First-principles data

Compound, Symmetry, System, measured, Theory, Remark, Result
Ti-Ta-Ni-Pd compound TiTaNiPd, #99, -, -, r2SCAN meta-GGA, -, Ti 3d partial density of states at the Fermi level per eV per Ti atom 0.67; Ta 5d partial density of states at the Fermi level per eV per Ta atom 0.40; Ni 3d partial density of states at the Fermi level per eV per Ni atom 0.29; Pd 4d partial density of states at the Fermi level per eV per Pd atom 0.13
HgCdS2, Pmn21, "Fe on Cd's site, in the growth that favours it most", -, r2SCAN+rVV10 with HSE06 band edges, -, formation energy in the +1 charge state with the Fermi level at the valence band maximum -0.54 eV; formation energy in the 0 charge state with the Fermi level at the valence band maximum 0.39 eV; formation energy in the -1 charge state with the Fermi level at the valence band maximum 2.61 eV
SrSiF6, R-3m, -, -, r2SCAN meta-GGA, -, basal-plane hole effective mass 2.2 m0; effective mass of holes in the c direction 7.9 m0
Na4CeSc3Se8, R-3m, -, -, r2SCAN meta-GGA, -, enthalpy of formation -1.85 eV per atom
Pt-Cu-Al compound PtCu3Al, #160, "neutral vacant copper site (Va_Cu) (next to 3 Al, 6 Cu and 3 Pt), 35-atom supercell, referenced to the pure elements", -, r2SCAN+SOC, doubtful: it includes the strain energy of another functional's geometry, ΔE_f 0.97 eV
RuGa2, Fddd, -, band gap = 0.42 eV (thermal gap), HSE06 hybrid DFT, -, calculated E_gap 0.59 eV
aragonite-type PbCO3, -, -, "a = 5.19 Å (oP20, on the paper's own axes)", r2SCAN meta-GGA, -, lattice parameter along the a axis 6.099 Å; b 5.188 Å; lattice constant c 8.548 Å
Ca-Mg-Hg-Ga compound Ca2MgHg4Ga3, #115, -, -, rMS-RPBEl, doubtful: it includes the strain energy of another functional's geometry, enthalpy of formation -0.38 eV per atom
C16H18O6, #2, -, -, r2SCAN+rVV10, -, electron DOS mass m_de 4.3 m0; effective conduction band density of states (300 K) 2.3e+20 cm⁻³; energy difference between the first and second conduction bands 1.37 eV; effective mass of holes 4.7 m0; density-of-states mass m_d* for holes 9.0 m0; valence band effective density of states N_v at 300 K 6.7e+20 cm⁻³
CuY3SiS7, #173, -, -, r2SCAN meta-GGA, -, V_zz at the Si nucleus -0.92 ×10²¹ V/m²; Si-site field-gradient asymmetry parameter 0.00
V2NiGa, Immm, -, -, r2SCAN meta-GGA, -, volume per atom 12.8 Å³ per atom
double perovskite MgLaNaTeO6, -, p-type carriers, -, r2SCAN + spin-orbit coupling, -, Seebeck coefficient S at T = 900 K and doping concentration 1e+18 cm⁻³ 846 uV/K; Seebeck coefficient S at T = 900 K and doping concentration 1e+19 cm⁻³ 648 uV/K; Seebeck coefficient S at T = 900 K and doping concentration 1e+20 cm⁻³ 449 uV/K; Seebeck coefficient S at T = 900 K and doping concentration 1e+21 cm⁻³ 253 uV/K
HfNi6Ge6 (hafnium nickel germanide), #191, "(10-11) slab, 11.4 Å thick film", -, r2SCAN meta-GGA, -, average nearest-neighbor distance 2.420 Å; film thickness t from the outermost nuclear positions 10.17 Å; shortest nearest-neighbor distance 2.334 Å
BaTiO3 (barium titanium oxide), #63, -, BaTiO3 (P4mm): formation enthalpy = -394.8 kcal/mol, r2SCAN meta-GGA, -, enthalpy of formation -3.35 eV per atom
BaNiBiO6, P312, -, -, r2SCAN+rVV10, -, density of electronic states g(E) within roughly 0.2 eV on either side of the Fermi level 0.830 states/eV per atom; electron spin polarization in an energy window around E_F -97.00 %; maximum atom-resolved spin moment 0.156 μB
Mg2B24C, P-4n2, electrons, -, HSE06 + spin-orbit coupling, -, maximum power factor per unit relaxation time (PF/τ) for Seebeck magnitudes ≥ 100 μV/K at 300 K 6.2 ×10¹⁰ W/(m K² s)
Ba4Bi3CuO12 (barium bismuth copper oxide), #229, -, -, r2SCAN meta-GGA, -, crystal density 7.79 g/cc
YMnCoB2 (yttrium manganese cobalt boride), #119, -, -, r2SCAN + spin-orbit coupling, -, magnetocrystalline anisotropy energy per unit volume 1.19 MJ/m³; magnetocrystalline anisotropy energy 0.45 meV per magnetic atom; μ₀H_a 7.2 T; dimensionless magnetic hardness (κ) 2.92; theoretical (BH)_max 35 kJ/m³; spin magnetization 0.42 T
Al4P2AsSb, #38, "biaxial ε_∥ = -0.75%, (001) plane", -, vdW-DF-cx, -, calculated E_gap 0.33 eV
VSbO4, I41md, -, -, r2SCAN meta-GGA, -, rigidity modulus 111 GPa; E-modulus 284 GPa
Ba6Bi2Al12O27 (barium bismuth aluminum oxide), #146, -, -, r2SCAN meta-GGA, -, first-order pressure coefficient of the electronic gap 20.8 meV/GPa; calculated band-gap deformation potential dE_g/d ln V -1.83 eV; calculated direct-gap volume deformation potential a_V -1.78 eV; bulk modulus −V(∂P/∂V) 87.9 GPa
Ti-Mo-Ga compound Ti2MoGa2, #12, -, -, r2SCAN+SOC, -, enthalpy of formation -0.34 eV per atom
MnRa2B6O12, #148, -, -, r2SCAN+U shifted to the HSE06 gap, -, long-wavelength limit of the optical refractive index n_∞ 1.69; high-frequency dielectric constant ε_∞ 2.87; refractive index n (λ = 589 nm) 1.71; static electronic birefringence 0.080; birefringence at 589 nm 0.083; Abbe value 65
GeNTe, #12, -, -, r2SCAN+rVV10, -, V_zz at the Ge nucleus -3.43 ×10²¹ V/m²; Ge-site field-gradient asymmetry parameter 0.03; modulus of the germanium nuclear quadrupole coupling e²Qq/h 16.2 MHz; highest ν_NQR(Ge) 2.71 MHz; V_zz at the N nucleus -11.3 ×10²¹ V/m²; N-site field-gradient asymmetry parameter 0.02